According to PET-OMat-S (machine-learned potential), the iron bismuth iodide FeBiI (space group Pmn2₁, orthorhombic) has a volume of the conventional unit cell of 147.5 Å³ and a number of formula units Z of 2.
At the MACE-MPA-0 (machine-learned potential) level, the gadolinium cobalt silicide GdCo₂Si₂ (space group I4/mmm, tetragonal) shows a volume of the conventional unit cell (10 atoms) of 149.7 Å³.
According to SevenNet-l3i5 (machine-learned potential), SnGe4S5 (space group C2/m) has a volume of the conventional unit cell of 426.7 Å³, a number of formula units Z of 2 and a volume per atom of 21.33 Å³.
According to r²SCAN, the nickel titanium telluride NiTi₃Te₆ (space group R-3, rhombohedral) has a volume of the conventional unit cell (hexagonal axes, 30 atoms) of 738.0 Å³.
According to r²SCAN, SrPb4Se4S (space group Immm) has a volume of the conventional unit cell of 584.2 Å³, a number of atoms in the cell of 20 and a volume per atom of 29.21 Å³.
According to r2SCAN+D3(BJ)-ATM, Sr₂ZnO₂Cl₂ (space group C2/m, monoclinic) has a volume of the conventional unit cell of 280.8 Å³ and a number of formula units Z of 2.
According to PET-OMat-S (machine-learned potential), the tungsten ruthenium aluminum silicide W₃Ru₃Al₂Si (space group P-6, hexagonal) has a volume of the conventional unit cell (Z = 1) of 132.4 Å³ and a volume per atom of 14.71 Å³.
At the HSE06 level, Cd₂Zn₃Se₃TeS (space group Cm, monoclinic) shows a volume of the conventional unit cell of 513.4 Å³, a number of formula units Z of 2 and a volume per atom of 25.67 Å³.
At the HSE06 level, the hafnium molybdenum silicide Hf₂MoSi₂ (space group P4/mbm, tetragonal) shows a volume of the conventional unit cell of 165.8 Å³ and a number of atoms in the cell of 10.
According to GGA-PBEsol, Sc (space group R-3m, rhombohedral) has a volume of the conventional unit cell (hexagonal axes) of 212.2 Å³, a number of atoms in the cell of 9 and a volume per atom of 23.58 Å³.
At the r2SCAN+D4 level, the titanium molybdenum telluride TiMoTe₄ (space group C2/m, monoclinic) shows a volume of the conventional unit cell (Z = 4) of 652.6 Å³ and a volume per atom of 27.19 Å³.
At the r²SCAN level, TiIrBe2 (space group Fm-3m) shows a volume of the conventional unit cell of 181.1 Å³, a number of atoms in the cell of 16 and a volume per atom of 11.32 Å³.
At the SevenNet-0 (machine-learned potential) level, rock-salt GeTe shows a volume of the conventional unit cell of 216.9 Å³ and a number of formula units Z of 4.
According to GGA-PBE, CuFeC₂O₆ (space group R-3, rhombohedral) has a volume of the conventional unit cell (hexagonal axes) of 294.4 Å³, a number of formula units Z of 3 and a volume per atom of 9.813 Å³.
At the PET-MAD-S 1.6+D3(BJ) (machine-learned potential) level, AlGaS₂F₂ (space group Pm, monoclinic) shows a volume of the conventional unit cell (6 atoms) of 113.7 Å³.
According to PET-OMat-S (machine-learned potential), intermetallic Mn₃Fe₃Co₂Pd₂ (space group P4mm, tetragonal) has a volume of the conventional unit cell (10 atoms) of 127.4 Å³ and a volume per atom of 12.74 Å³.